At the PBEsol level, orthorhombic Hf3Rh6Zn2Ga [Immm] (at 10 GPa) (remark: without LO-TO splitting) shows a maximum zone-center phonon frequency (no LO-TO splitting) of 230 1/cm. According to r2SCAN, MgGa4O7 [C2/c] (remark: without LO-TO splitting) has a maximum zone-center phonon frequency (no LO-TO splitting) of 797 1/cm. At the PBEsol level, SrAu2AgAl2 [P-3m1] (remark: without LO-TO splitting) shows a maximum zone-center phonon frequency (no LO-TO splitting) of 277 1/cm. According to SevenNet-l3i5 (machine-learned potential), trigonal InCuTiCl6 [P312] (remark: without LO-TO splitting) has a maximum zone-center phonon frequency (no LO-TO splitting) of 287 1/cm. According to MACE-MPA-0 (machine-learned potential), YZrP2 [P4/mmm] (remark: without LO-TO splitting) has a maximum zone-center phonon frequency (no LO-TO splitting) of 340 1/cm. According to SevenNet-0 (machine-learned potential), AlFeO3 [Amm2] (remark: not the ground state; without LO-TO splitting) has a maximum zone-center phonon frequency (no LO-TO splitting) of 659 1/cm. At the MACE-MPA-0 (machine-learned potential) level, AuCuO [Cmcm] (remark: doubtful: it relaxed to a cell whose proportions differ from the given one's by over 8%; without LO-TO splitting) shows a maximum zone-center phonon frequency (no LO-TO splitting) of 525 1/cm. At the HSE06 level, tetragonal TaPt6Ge [P4/mmm] (remark: without LO-TO splitting) shows a maximum zone-center phonon frequency (no LO-TO splitting) of 182 1/cm. At the PET-OMAD-S (machine-learned potential) level, MnP-type VS (+1.5% shear strain between [001] and [100]) (remark: without LO-TO splitting) shows a maximum zone-center phonon frequency (no LO-TO splitting) of 408 1/cm. At the r2SCAN+rVV10 level, orthorhombic Cd4SeS3 [Pmn21] (remark: without LO-TO splitting) shows a maximum zone-center phonon frequency (no LO-TO splitting) of 295 1/cm. At the PET-OMat-S (machine-learned potential) level, hexagonal AuCuIn2 [P-6m2] (remark: without LO-TO splitting) shows a maximum zone-center phonon frequency (no LO-TO splitting) of 168 1/cm. At the PBEsol level, CSi3 [Fmm2] (remark: without LO-TO splitting) shows a maximum zone-center phonon frequency (no LO-TO splitting) of 711 1/cm. At the r2SCAN+rVV10 level, monoclinic Ag2MoO2F4 [C2/m] (remark: has imaginary modes; without LO-TO splitting) shows a maximum zone-center phonon frequency (no LO-TO splitting) of 866 1/cm. At the MACE-MPA-0 (machine-learned potential) level, Hf2Pt3Mn3 [Pmmm] (remark: without LO-TO splitting) shows a maximum zone-center phonon frequency (no LO-TO splitting) of 218 1/cm. At the r2SCAN level, trigonal AgAlS2 [P3m1] (+1.5% biaxial strain in the (0001) plane) (remark: without LO-TO splitting) shows a maximum zone-center phonon frequency (no LO-TO splitting) of 431 1/cm. According to PBEsol, trigonal Sc3Zn2Ga [P-3m1] (+0.8% biaxial strain in the (0001) plane) (remark: without LO-TO splitting) has a maximum zone-center phonon frequency (no LO-TO splitting) of 239 1/cm. According to r2SCAN, tetragonal ScTiNbAu [P4mm] (remark: without LO-TO splitting) has a maximum zone-center phonon frequency (no LO-TO splitting) of 253 1/cm. According to PET-OMat-S (machine-learned potential), SnSi3Ge4 [Pm] (remark: without LO-TO splitting) has a maximum zone-center phonon frequency (no LO-TO splitting) of 440 1/cm. At the PBEsol level, orthorhombic Sc5SbSe4 [Immm] (remark: without LO-TO splitting) shows a maximum zone-center phonon frequency (no LO-TO splitting) of 299 1/cm. At the r2SCAN+rVV10 level, tetragonal Rb4Ca3Cl10 [I4/mmm] (remark: has imaginary modes; without LO-TO splitting) shows a maximum zone-center phonon frequency (no LO-TO splitting) of 307 1/cm. At the optB88-vdW level, cubic TaRuFeAl [F-43m] (remark: without LO-TO splitting) shows a maximum zone-center phonon frequency (no LO-TO splitting) of 305 1/cm. At the PBEsol level, monoclinic Au4AgIn [C2/m] (-1.6% uniaxial strain along [001]) (remark: without LO-TO splitting) shows a maximum zone-center phonon frequency (no LO-TO splitting) of 164 1/cm. At the PBEsol level, tetragonal Ba3In2O6 [I4/mmm] (+3% shear strain between [110] and [001]) (remark: without LO-TO splitting) shows a maximum zone-center phonon frequency (no LO-TO splitting) of 561 1/cm. According to optB88-vdW, monoclinic PdHF6 [C2/m] (remark: without LO-TO splitting) has a maximum zone-center phonon frequency (no LO-TO splitting) of 1298 1/cm.